First-principles data

L10 TiGa
functional: r2SCAN
heat of formation: -0.5 eV per atom

YGaAl₃N₅ (No. 44)
functional: PBEsol
heat of formation: -1.2 eV per atom

BaAg(SO₄)₂ (No. 12)
functional: r2SCAN
heat of formation: -1.7 eV per atom

TiW₂Ru (No. 71)
functional: PET-MAD-S 1.6 (machine-learned potential)
heat of formation: -0.2 eV per atom

Li₃SbO₄ (No. 139)
functional: HSE06
heat of formation: -1.9 eV per atom

Y₈BiSb₃Te₄ (No. 166)
functional: r2SCAN+rVV10
heat of formation: -1.5 eV per atom

NpCl₄ (No. 141)
functional: r2SCAN+rVV10
heat of formation: -2.2 eV per atom
experimental value: formation enthalpy = -992 kJ/mol (tetragonal, 298 K)

VPtGa (P-62m)
functional: MACE-MPA-0 (machine-learned potential)
heat of formation: -0.4 eV per atom

Sb₂TeO₆ (No. 41)
functional: MACE-MPA-0+D3(BJ) (machine-learned potential)
heat of formation: -1.4 eV per atom

ordered Sc₃Hf₁.₅Zr₀.₅ (No. 11)
functional: r2SCAN
heat of formation: 0.1 eV per atom

Ir₂NiSi₂ (No. 156)
functional: PET-OMat-S (machine-learned potential)
heat of formation: -0.2 eV per atom

LuAgTeSe (No. 10)
functional: r2SCAN
heat of formation: -1.2 eV per atom

BeV₄O₉ (No. 85)
functional: r2SCANh
heat of formation: -2.7 eV per atom

C18H12BrN5O (P-1)
functional: r2SCAN+rVV10
heat of formation: 0.0 eV per atom

TiZrTaS₆ (No. 156)
functional: BEEF-vdW
remark: doubtful: it relaxed to a cell whose proportions differ from the given one's by over 8%
heat of formation: -1.3 eV per atom

W₂CSi (No. 31)
functional: PBEsol
heat of formation: 0.0 eV per atom